{"formula": "orthorhombic Al5HfRh6", "sg": "Cmmm", "xc": "DFT (PBEsol)", "volume of the unit cell (Z = 2) [Å³]": 332.0, "volume per atom [Å³]": 13.83}
{"formula": "triclinic BiKO6Ti2", "sg": "P1", "xc": "DFT (r2SCAN)", "volume of the unit cell (Z = 4) [Å³]": 497.2, "volume per atom [Å³]": 12.43}
{"formula": "BiNbC2", "sg": "P63mc", "xc": "PBE+D3(BJ)", "unit cell volume (8 atoms) [Å³]": 146.7, "volume per atom [Å³]": 18.34}
{"formula": "monoclinic IrPTe", "sg": "P21/c", "xc": "optPBE-vdW", "cell volume [Å³]": 240.1, "number of formula units Z": 4}
{"formula": "monoclinic CdNiO7P2", "sg": "C2", "xc": "r²SCAN+U", "unit cell volume [Å³]": 249.0, "number of atoms in the cell": 22, "volume per atom [Å³]": 11.32}
{"formula": "AuGe4", "sg": "Ccce", "xc": "DFT (r2SCAN)", "conventional cell volume [Å³]": 381.2, "number of formula units Z": 4}
{"formula": "monoclinic RbS3SiTl", "sg": "C2/m", "xc": "r²SCAN+rVV10", "volume of the conventional unit cell [Å³]": 664.6, "number of atoms in the cell": 24}
{"formula": "GaAl6As7", "sg": "R3m", "xc": "GFN1-xTB (tight binding)", "volume of the conventional unit cell (hexagonal axes) [Å³]": 924.5, "number of atoms in the cell": 42}
{"formula": "monoclinic Au4Cl3N3", "sg": "C2", "xc": "DFT (PBE)", "volume of the conventional unit cell (Z = 2) [Å³]": 390.7}
{"formula": "rhombohedral potassium bismuth sulfide", "sg": "R3m", "xc": "DFT (PBEsol)", "unit-cell volume (hexagonal axes) [Å³]": 321.1, "number of formula units Z": 3, "volume per atom [Å³]": 26.76}
{"formula": "cubic Ag4Li3Mg", "sg": "Im-3m", "xc": "PET-OMat-S (machine-learned potential)", "unit-cell volume (16 atoms) [Å³]": 269.8, "volume per atom [Å³]": 16.86}
{"formula": "α-quartz germanium dioxide", "xc": "MACE-MPA-0 (machine-learned potential)", "unit-cell volume [Å³]": 129.3, "number of atoms in the cell": 9}
{"formula": "orthorhombic B4CaW", "sg": "Pbam", "xc": "DFT (r2SCAN)", "unit cell volume [Å³]": 252.7, "number of formula units Z": 4}
{"formula": "rock-salt HfN", "sg": "Fm-3m", "xc": "DFT (PBE)", "conventional cell volume (8 atoms) [Å³]": 93.71, "volume per atom [Å³]": 11.71}
{"formula": "trigonal GaO6Sc3", "sg": "P-3m1", "xc": "DFT (r2SCAN)", "unit-cell volume (Z = 1) [Å³]": 119.1, "volume per atom [Å³]": 11.91}
{"formula": "monoclinic Ca6FO5", "sg": "C2/m", "xc": "DFT (PBEsol)", "conventional cell volume [Å³]": 326.6, "number of atoms in the cell": 24, "volume per atom [Å³]": 13.61}
{"formula": "tetragonal Hf4TiZn5", "sg": "P4/mmm", "xc": "hybrid DFT (HSE06)", "conventional cell volume [Å³]": 174.6, "number of formula units Z": 1, "volume per atom [Å³]": 17.46}
{"formula": "orthorhombic AlCu3", "sg": "Pmm2", "xc": "EAM (force field)", "remark": "doubtful: it relaxed to a cell whose proportions differ from the given one's by over 8%", "conventional cell volume (Z = 1) [Å³]": 52.43}
{"formula": "cubic Cd3O4Zn", "sg": "Pm-3m", "xc": "DFT (PBE)", "unit cell volume [Å³]": 103.6, "number of formula units Z": 1}
{"formula": "NdCuO2", "sg": "R-3m", "xc": "DFT (r2SCAN)", "unit cell volume (hexagonal axes, Z = 3) [Å³]": 206.8, "volume per atom [Å³]": 17.23}
{"formula": "PdZn3", "sg": "I4/mmm", "xc": "DFT (PBEsol)", "unit cell volume [Å³]": 109.4, "number of formula units Z": 2, "volume per atom [Å³]": 13.67}
{"formula": "orthorhombic Li3NaS2Se2Zr", "sg": "Cmm2", "xc": "DFT-LDA", "conventional cell volume [Å³]": 436.0, "number of atoms in the cell": 18}
{"formula": "monoclinic PtTe4Ti", "sg": "C2/m", "xc": "PBE+D3(BJ)", "unit cell volume [Å³]": 306.1, "number of atoms in the cell": 12}
{"formula": "cubic CoNi3Si8", "sg": "Pm-3m", "xc": "DFT (PBE)", "cell volume V (12 atoms) [Å³]": 158.2}